crystal	space group	system	theory	remark	result
TlAgS	Pnma, orthorhombic	-	r2SCAN + spin-orbit coupling	The undoped crystal's own electrons and holes change the coefficient by 10 μV/K or more up to 10¹⁸ per cm³ at 600 K and up to 10¹⁹ at 900 K, and the second set's often at heavier doping and lower temperature too. Those values, of which some even have their sign reversed, hang on the gap, and on giving electrons and holes the same relaxation time. r2SCAN usually makes a gap too narrow. HSE06 gives these bands a gap of 0.98 eV	intrinsic a-axis conductivity per unit relaxation time (σ_a/τ) at room temperature 1.3e-05 ×10¹⁸ per Ω m s; intrinsic a-axis conductivity per unit relaxation time (σ_a/τ) at T = 600 K 0.0085 ×10¹⁸ per Ω m s; intrinsic a-axis conductivity per unit relaxation time (σ_a/τ) at T = 900 K 0.10 ×10¹⁸ per Ω m s; undoped electrical conductivity over relaxation time along the b axis at room temperature 7.3e-05 ×10¹⁸ per Ω m s; undoped electrical conductivity over relaxation time along the b axis at 600 K 0.042 ×10¹⁸ per Ω m s; undoped electrical conductivity over relaxation time along the b axis at 900 K 0.45 ×10¹⁸ per Ω m s
Hf3CuAl3Ge2	P-62m, hexagonal	-	r²SCAN	-	mean Hf Bader volume 15.3 Å^3; mean Cu Bader volume 22.6 Å^3; mean Al Bader volume 10.0 Å^3; mean Ge Bader volume 25.4 Å^3
Ca2PdPt3Sb4	P-4m2, tetragonal	-	r²SCAN	-	Fermi-level DOS including spin-orbit effects 0.44 per eV per atom
MgTi2NiIr2Al2	P-4m2, tetragonal	-	r²SCAN	-	energy above the ground-state hull 24 meV/atom; E_coh 5.42 eV atom⁻¹; volumetric mass density 8.96 g/cm³; formation energy per atom including spin-orbit coupling -0.769 eV atom⁻¹
Sr2Ag4AuGa3	P-4m2, tetragonal	-	r²SCAN	-	calculated band gap with SOC 0.00 eV
Mg2GaSbN4	Pmn21, orthorhombic	N vacancy (V_N), position 2a, x/a = 0, y/b = 0.34, z/c = 0.13	DD-RSH-CAM	further charges may be stable	charge-state transition level (1+/2+) referenced to the VBM 0.58 eV; charge-state transition level (1+/2+) under the CBM 2.65 eV; charge-state transition level (0/1+) referenced to the VBM 3.19 eV; charge-state transition level (0/1+) under the CBM 0.03 eV
Ba3V2O8(0001) grown on ZnO(11-20)	-	-	r2SCAN+rVV10 with HSE06 band edges	-	hole barrier from Ba3V2O8 into ZnO -0.730 eV; electron barrier from ZnO into Ba3V2O8 2.09 eV
ordered Cd0.25Zn0.75Se	Amm2, orthorhombic	Se self-interstitial (Se_i)	r2SCAN+rVV10 with HSE06 band edges	-	charge-state transition level (0/1+) referenced to the VBM 0.19 eV; charge-state transition level (0/1+) under the CBM 1.84 eV
crystalline Mo3NbC4 in contact with ZrO2	-	-	r²SCAN	a learned potential made the glass; this method failed its lab check	Φ_m,eff 4.129 eV
LaLuAg2Cu2Zn6	Imm2, orthorhombic	-	SevenNet-l3i5 (machine-learned potential)	-	atomic volume 17.9 Å³ per atom
AgVCl5	C2/c, monoclinic	-	r2SCAN+U+rVV10	-	hole effective mass m_h* at 2° from [001] 0.72 m₀; valence-band hole effective mass at an angle of 2° to the reciprocal axis a* 9.1 m₀; effective hole mass parallel to b 38 m₀
HfSiO4	I41/amd	Al on Si's site next to Ti on Hf's site	r²SCAN	-	ΔE relative to the closest pair (lowest found, q = -1, d = 4.65 Å) 0.17 eV
Hf5Zr5Ga6	Amm2	-	r²SCAN	the magnetic order is undecided	maximum magnetic moment on an individual atom 0.15 Bohr magnetons; saturation magnetization 0.05 T; magnitude of the spin polarization at the Fermi level 0.00 %
Sr4PtN	C2/c, monoclinic	-	r²SCAN	-	Fermi-level DOS including spin-orbit effects 0.47 per eV per atom
CaTi2N3	Immm	-	r²SCAN	-	atomic volume 11.8 Å³ per atom
MgZn2(AsO4)2	P21/c, monoclinic	p-type transport	r2SCAN + spin-orbit coupling	-	Seebeck coefficient (1e+18 cm⁻³ doping, 300 K) 754 uV/K; Seebeck coefficient (1e+19 cm⁻³ doping, 300 K) 556 uV/K; Seebeck coefficient (1e+20 cm⁻³ doping, 300 K) 358 uV/K; Seebeck coefficient (1e+21 cm⁻³ doping, 300 K) 167 uV/K
β-MgSO4	-	600 K	r²SCAN	-	cubic anharmonicity of the forces at classical thermal amplitudes as a percentage of the harmonic term 17; four-phonon share of heat-carrying phonon scattering in per cent 18; coherence contribution to lattice thermal conductivity in percent 16
Mg3N	R-3c	-	GGA-PBEsol	-	volumetric mass density 2.00 g/cm³; signed distance to the hull of all other phases (positive above) 269 meV/atom; electronic DOS g(E_F) 0.30 per eV per atom
CeYSbI2	P3m1, trigonal	-	r2SCAN+rVV10	-	size of the spin moment per cerium atom with spin-orbit interaction included 1.07 Bohr magnetons
La2Ni3PdGe4	P-4m2	-	r²SCAN	-	La 5d projected DOS at the Fermi level (states/eV per La atom) 0.68; La 4f projected DOS at the Fermi level (states/eV per La atom) 0.083; Ni 3d projected DOS at the Fermi level (states/eV per Ni atom) 0.66; Pd 4d projected DOS at the Fermi level (states/eV per Pd atom) 0.38; Ge 4s projected DOS at the Fermi level (states/eV per Ge atom) 0.040; Ge 4p projected DOS at the Fermi level (states/eV per Ge atom) 0.41
Y2Hf3N4	P-3m1, trigonal	-	BEEF-vdW	doubtful: it includes the strain energy of another functional's geometry	E_form -1.56 eV atom⁻¹
Hg3AsO4	P21/c, monoclinic	-	r²SCAN	-	46 component of the elastic stiffness tensor in Voigt notation 3.9 GPa
SrF2(111)/cubic ZrO2(110), fit 2	-	-	r2SCAN+rVV10	-	work of separation W_sep 1.28 J/m^2; shortest nearest-neighbor distance across the interface 2.16 Å; interface dipole potential step ΔV -0.190 eV
Na3Er3ZrS8	R-3m, rhombohedral	-	r²SCAN	-	Zr–S nearest-neighbor distance 2.60 Å; Er–S nearest-neighbor distance 2.70 Å; Na–S nearest-neighbor distance 2.89 Å